DFT results

compound	space group	system	method	volume [Å³/atom]
Ga2Hf5Sb	I4/mcm, no. 140	-	DFT (r2SCAN)	20.0
gold monosulfide (AuS)	C2/m, no. 12	-	rev-vdW-DF2	21.8
In2N3Sc	Cmc2_1, no. 36	-	DFT (r2SCAN)	15.2
Cl2HfI4Zr	C2, no. 5	1 + 1 superlattice	rev-vdW-DF2	34.5